First-principles data

We ran r2SCAN on OTeU [P4/nmm] and found that its bulk modulus K is 63 GPa.
When GaNb₂Sb₂Sn [P4̄m2] is calculated with PBEsol, the bulk modulus K is 128 GPa.